DFT results

Task: estimate the PBEsol+DMFT result for LaCo2BGe [I4mm].
Answer: electronic heat capacity coefficient γ 8.835 mJ/(mol K²)

Q: What does DFT (r2SCAN) give for the Y-Cu-Al compound Y2CuAl [P4/mmm]?
A: The energy above hull is 35 meV/atom, the cohesive energy is 4.26 eV/atom, the states at Fermi level is 0.65 per eV per atom, the unenhanced Sommerfeld coefficient is 6.16 mJ/(mol K²) and the density is 5.01 g/cm³.

Q: What does DFT (r2SCAN) give for the Zr-Au compound ZrAu5 [P-62m]?
A: The energy above hull is 54 meV/atom, the cohesive energy is 4.13 eV/atom, the states at Fermi level is 0.64 per eV per atom, the unenhanced Sommerfeld coefficient is 9.12 mJ/(mol K²), the density is 16.48 g/cm³ and the formation energy with spin-orbit coupling is -0.350 eV/atom.

Q: What does PBEsol+DMFT give for ScRh5Sb [P4/mmm]?
A: The electronic heat capacity coefficient γ is 19.740 mJ/(mol K²).

Q: What does PBEsol+DMFT give for TiTaC [R3m]?
A: The electronic heat capacity coefficient γ is 4.989 mJ/(mol K²).

Task: estimate the PBEsol+DMFT result for the cobalt boride Co5B2 [C2/c].
Answer: electronic heat capacity coefficient γ 58.331 mJ/(mol K²)

Task: estimate the r2SCAN+rVV10 result for the magnesium mercury telluride MgHgTe2 [P-4m2].
Answer: vibrational entropy (50 K) 44.8 J/(mol K), vibrational entropy (100 K) 88.4 J/(mol K), vibrational entropy (200 K) 146.8 J/(mol K), vibrational entropy (298 K) 184.0 J/(mol K), vibrational entropy (600 K) 252.4 J/(mol K) and vibrational entropy (1000 K) 303.2 J/(mol K)

Q: What does PBEsol+DMFT give for the zirconium titanium iron arsenide ZrTi3Fe2As3 [Amm2]?
A: The electronic heat capacity coefficient γ is 61.245 mJ/(mol K²).